Simulation summary

GW (G0W0 from r2SCAN) gives RbAuO2 [Cmcm, no. 63] a calculated Eg (direct) of 4.56 eV, a quasiparticle weight at the valence band maximum of 0.75, a spectral weight of the quasiparticle peak at the CBM of 0.78, a calculated fundamental gap including spin–orbit effects of 4.12 eV and a calculated SOC-corrected minimum direct gap of 4.58 eV.
r2SCAN meta-GGA predicts that PbBiSc5Ti11O32 [Cm, no. 8] has a calculated Eg (direct) of 2.70 eV.
HSE06 hybrid DFT predicts that TlSrSeI [R3m] has a calculated Eg (direct) of 3.11 eV, a calculated fundamental gap including spin–orbit effects of 2.88 eV and a calculated SOC-corrected minimum direct gap of 2.88 eV.
HSE06 hybrid DFT gives In2UO6 [P321, no. 150] a calculated Eg (direct) of 3.88 eV.